Simulation summary

PBEsol predicts that PbCdSSe (space group R3m, No. 160) has a volume of the conventional unit cell (hexagonal axes, Z = 3) of 288.0 Å³ and a volume per atom of 24.00 Å³.